We ran r²SCAN on NbMnRuRh (F-43m) and found that its colour parameter L* is 81, its colour parameter a* is -2, its CIELAB b* is -1 and its C*$_{ab}$ is 2. When SrCo$_2$Zn$_3$ (P6/mmm) is calculated with r²SCAN, the colour parameter L* is 83, the colour parameter a* is -2, the CIELAB b* is 10 and the C*$_{ab}$ is 10. We ran r²SCAN on Y$_2$Ni$_{12}$P$_7$ (P-6) and found that its colour parameter L* is 73, its colour parameter a* is 1, its CIELAB b* is 6 and its C*$_{ab}$ is 6. When Co$_2$PtSe$_4$ (Fd-3m) is calculated with r²SCAN, the colour parameter L* is 77, the colour parameter a* is -3, the CIELAB b* is 4 and the C*$_{ab}$ is 5. We ran r²SCAN on Y$_2$FeZn (P4/mmm) and found that its colour parameter L* is 69, its colour parameter a* is 2, its CIELAB b* is -3 and its C*$_{ab}$ is 4. We ran r²SCAN on Y4PSe3 (Cmmm) and found that its colour parameter L* is 57, its colour parameter a* is 29, its CIELAB b* is 23 and its C*$_{ab}$ is 37. When HfCuZn$_2$ (Cmcm) is calculated with r²SCAN, the colour parameter L* is 75, the colour parameter a* is 4, the CIELAB b* is 6 and the C*$_{ab}$ is 7. We ran r²SCAN+rVV10 on Y$_6$SbTe$_5$ (C2/m) and found that its colour parameter L* is 45, its colour parameter a* is 13, its CIELAB b* is -13 and its C*$_{ab}$ is 18. We ran r²SCAN on Hf$_2$ZrPdCu$_2$Al$_3$ (Amm2) and found that its colour parameter L* is 77, its colour parameter a* is 0.00, its CIELAB b* is 1 and its C*$_{ab}$ is 1. We ran r²SCAN on Mg$_2$AgZn$_{16}$ (R3m) and found that its colour parameter L* is 91, its colour parameter a* is -1, its CIELAB b* is -1 and its C*$_{ab}$ is 1. When Mg$_3$ZrRh$_2$ (Amm2) is calculated with r²SCAN, the colour parameter L* is 77, the colour parameter a* is 0.00, the CIELAB b* is 1 and the C*$_{ab}$ is 1. When Pd$_2$InSn$_2$ (Pmmn) is calculated with r²SCAN, the colour parameter L* is 85, the colour parameter a* is 0.00, the CIELAB b* is 2 and the C*$_{ab}$ is 2.